Formula & Symmetry & Theory & Result & observed \\
\hline
Tl2InBr3 & R-3c, no. 167 & r2SCAN+rVV10 & hole effective mass in the ab plane 0.51 m₀; hole eff. mass (c direction) 0.27 m₀ & - \\
Ag2HfF6 & C2/c, no. 15 & DFT-r2SCAN & dNN(Hf–F) 2.05 Å; dNN(Ag–F) 2.42 Å & - \\
YTi4N6 & Cmcm & DFT-r2SCAN & Im ε_inter at ħω = 3 eV 12; Im ε_inter at ħω = 5 eV 9.4 & - \\
LuCuSn & P63mc & DFT-r2SCAN & formation energy from the elements -0.60 eV atom⁻¹ & - \\
KNaFe2Br6 & C2/c, no. 15 & r2SCAN+U+rVV10 & computed Eg (direct) 2.94 eV & - \\
c-In2O3 & - & DFT-r2SCAN & high-frequency dielectric constant ε∞ 4.32; minimum optical phonon frequency at q = 0 98 cm^-1; highest optical phonon frequency for q → 0 including the nonanalytic term 620 cm^-1; mean polar phonon frequency 348 cm^-1 & electronic permittivity 4.08 (single crystal) \\
CsRb(BH4)2 & P-3m1, no. 164 & DFT-r2SCAN & conduction-band density-of-states effective mass 1.4 m₀; effective density of states in the conduction band at room temperature 4.2e+19 per cm³; gap to the next-higher conduction band 0.43 eV; hole effective mass 6.8 m₀; density of states effective mass of holes 13 m₀; effective density of states for holes at room temperature 1.2e+21 per cm³ & - \\
NdNi2B2C & I4/mmm, no. 139 & DFT-r2SCAN & bare Drude plasma energy 4.64 eV; minimum unscreened plasma energy over polarizations 3.77 eV; absorptance averaged over the solar spectrum in the opaque limit 46 %; light transmittance τv of a 10 nm layer 23 %; mean imaginary dielectric constant ε₂ due to interband transitions at wavelengths of 800 to 2500 nm 12 & - \\